## SmN (No. 225)
r2SCAN results
BTE-calculated LTC along the a axis at 300 K using r2SCAN: 11.13 W/m·K
κ$_{lat}$,b (300 K, BTE, r2SCAN): 11.13 W/m·K
κ$_{ph}$ ∥ c (300 K, BTE, r2SCAN): 11.13 W/m·K
phonon mean free path at which the normalized cumulative κ$_L$ reaches 0.5 (BTE with r2SCAN, T = 300 K): 10.0 nm
isotope-pure κ$_{ph}$ at T = 300 K, averaged over directions (BTE, r2SCAN): 11.43 W/m·K
relative weight of four-phonon processes in the scattering of heat-conducting phonons at 300 K (r2SCAN Boltzmann transport): 17.9 %

## Ru$_2$IrSi$_3$ (No. 123)
MACE-MPA-0 (machine-learned potential) results
remark: without LO-TO splitting
ω$_{max}$(Γ): 367 cm^-1

## Co$_3$Sn$_2$S$_2$ (No. 166), (10$\bar{1}$1)-oriented surface, terminated by S over Co$_2$Sn
r2SCAN results
electron work function: 5.50 eV

## Y$_6$Se$_2$S$_3$ (No. 12)
mBEEF results
electronic density of states near the Fermi level (within about 0.4 eV): 0.569 states/eV per atom

## B4 ZnO, Na dopant on a Zn site neighboring an Ag dopant on a Zn site (Na$_{Zn}$–Ag$_{Zn}$)
r2SCAN results
relative energy of the most stable configuration found at 4.56 Å separation (q = -2, closest pair set to zero): -0.18 eV

## BaAgSF (No. 129), neutral F vacancy defect (v$_{F}$), F-rich limit
r2SCAN results
unrelaxed E$_{form}$: 6.69 eV

## SnO$_2$(100) [P4$_2$/mnm]/CuInSe$_2$(110) [I$\bar{4}$2d] heterointerface
r2SCAN+rVV10 with HSE06 band edges results
valence band offset ΔE$_v$ (positive if lower in CuInSe$_2$): -2.37 eV
conduction band offset ΔE$_c$ (positive if lower in CuInSe$_2$): -0.255 eV
measured: the interface of SnO2 with CuInSe2: valence band offset 2.6 eV (in size, core-level XPS)

## FeSn$_4$ (No. 123)
r2SCAN results
shortest Fe–Sn distance: 2.78 Å